DFT results

Formula	Symmetry	Method	Remark	Result
MnFeCoSn	Pmmm, no. 47	HSE06	doubtful: it relaxed to a cell whose proportions differ from the given one's by over 8%	volume of the unit cell 61.99 Å³; number of formula units Z 1; volume per atom 15.50 Å³
LaZn<sub>6</sub>Ga<sub>2</sub>	P4/mmm, no. 123	r2SCAN	-	unit cell volume 154.2 Å³; number of atoms in the cell 9
AsCl<sub>3</sub>	R-3, no. 148	rev-vdW-DF2	-	unit cell volume (hexagonal axes) 685.7 Å³; number of formula units Z 6
Sc2Ta3TiFe6	I4mm	r²SCAN+rVV10	-	unit cell volume (Z = 2) 338.3 Å³
MnAu<sub>6</sub>Al<sub>2</sub>	P-62m, no. 189	r2SCAN	-	unit cell volume (Z = 1) 149.2 Å³
ScAs	P6<sub>3</sub>/mmc, no. 194	PBE	-	cell volume V (Z = 2) 85.00 Å³
perovskite RbCoF<sub>3</sub>	-	rVV10	-	volume of the conventional unit cell (Z = 1) 71.40 Å³; volume per atom 14.28 Å³
Hg<sub>3</sub>S<sub>2</sub>Se	P3m1, no. 156	Stillinger-Weber (force field)	-	unit cell volume 156.5 Å³; number of atoms in the cell 6
Hf<sub>2</sub>Cu<sub>2</sub>In	P4<sub>2</sub>/mnm, no. 136	r²SCAN+rVV10	-	cell volume V 341.8 Å³; number of atoms in the cell 20
Cd(OH)Cl	P-3m1, no. 164	r²SCAN+rVV10	-	conventional cell volume 120.7 Å³; number of atoms in the cell 8
PrPdSnH<sub>2</sub>	P6<sub>3</sub>/mmc, no. 194	r2SCAN	-	unit cell volume 155.5 Å³; number of atoms in the cell 10
W2Rh5Pt5	C2/m	r2SCAN	-	cell volume V (24 atoms) 350.9 Å³; volume per atom 14.62 Å³